DFT results

r²SCAN+rVV10 gives C₁₄H₈CdN₄O₄ (P2₁/c, monoclinic) a unit cell volume (62 atoms) of 623.7 Å³.